## V2PdGa (P4/mmm)
r2SCAN results
⟨V_Bader⟩(V): 11.7 Å³
⟨V_Bader⟩(Pd): 18.8 Å³
⟨V_Bader⟩(Ga): 14.8 Å³

## O4Sc2Sr (Pnma), Li_Sr defect
r2SCAN with HSE06 band edges results
300 K emission peak width (FWHM) for capture of a CBM electron by the 0 charge state: 0.64 eV

## AgLaS3Sr (Pnma)
r2SCAN+rVV10 results
n(Ag 4d) per atom summed over filled states: 9.8
VBM-referenced center of mass of the occupied Ag 4d partial DOS: -3.77 eV
n(La 5d) per atom summed over filled states: 1.8
n(La 4f) per atom summed over filled states: 0.2
VBM-referenced center of mass of the occupied La 4f partial DOS: -1.50 eV
n(S 3p) per atom summed over filled states: 5.0

## Ag2BeS4Si (Pc)
HSE06 results
calculated E_g: 3.55 eV

## CrSi (P213)
BEEF-vdW, with its ensemble's spread results
formation energy per atom: -0.26 eV per atom
experiment: formation enthalpy = -15 kcal/mol, or -0.325 eV/atom (298 K)

## F6Mg2Mn (P-31m)
r2SCAN + SOC results
magnetocrystalline anisotropy K: -0.15 MJ/m³
E_MAE: -0.094 meV per magnetic atom

## Ag2AlAu5 (Pbam)
PET-OMAD-S (machine-learned potential) results
incompressibility: 139 GPa

## BaCoO2 (P3121)
r2SCAN+U results
energy above the convex hull: 0.0 meV/atom
density ρ: 5.63 g/cm^3

## Ca3MgO4 (Pmmm), (102)-oriented surface, top layer Ca3MgO4, then Ca3MgO4
r2SCAN results
specific surface energy: 0.75 J/m^2

## Bi2Se3 (P21/c)
r2SCAN+rVV10 results
formation energy per atom: -0.39 eV per atom
experiment: Bi2Se3 (R-3m): formation enthalpy = -139.95 kJ/mol

## CNaNpO5 (Pmn21)
r2SCAN results
μ_0M: 0.21 T

## In2O7Ti2 (C2/m)
PBEsol results
calculated E_g^dir: 3.214 eV

## IrSiSr (P4/nmm), Si_Ir[0] defect, periodic cell with 24 atoms
optB88-vdW results
density of states N(E) averaged over approximately E_F ± 0.4 eV: 0.499 states/eV per atom

## NiAs-type BaO (P63/mmc), at 16 GPa
GLLB-SC results
calculated E_g: 4.82 eV
experiment: BaO (rocksalt, Fm-3m) at ambient pressure: band gap = 4.0 eV

## LuNbCo4 (F-43m)
PBEsol results
formation energy per atom: -0.19 eV per atom

## CuNi2Ti5 (Imm2)
r2SCAN results
formation energy per atom: -0.10 eV per atom

## As2La3Se (Immm), fixed La3As2S cell
r2SCAN results
minimum optical phonon frequency ω_min at the Γ point (imaginary modes negative): 88.01 1/cm

## LiLuNiSn (F-43m)
r2SCAN results
formation energy per atom: -0.59 eV per atom

## CrO6Ta2 (P-1)
r2SCAN+U results
electron effective mass: 1.70 m0

## Ba2LaO6Ta (C2/m), -3% equibiaxial strain in (001), other strain components zero
HSE06 results
calculated E_g: 5.12 eV

## L12 Fe3Ga (Pm-3m), (111)-oriented surface
r2SCAN results
remark: on (111), next to Fe and Ga
dissociation barrier of adsorbed N2 (r2SCAN): 2.22 eV
E_a(N2(g) dissociative adsorption, r2SCAN): 1.86 eV
DFT-r2SCAN transition-state energy for bond cleavage in N2: 1.860 eV

## YHf2Ga4 (I4/mmm)
r2SCAN results
(ρλ)_max (worst transport axis): 18.0 ×10⁻¹⁶ Ω m²

## cubic BaO3Zr, hole transport
r2SCAN + SOC results
maximum S²σ/τ at 300 K: 34 ×10¹⁰ W/(m K² s)
maximum S²σ/τ at 600 K: 67 ×10¹⁰ W/(m K² s)
maximum S²σ/τ at 900 K: 93 ×10¹⁰ W/(m K² s)

## Ba2RuFeO6 (Fm-3m), +0.75% uniaxial strain along [111]
v2-sregTM results
net magnetization: 0.77 μB/atom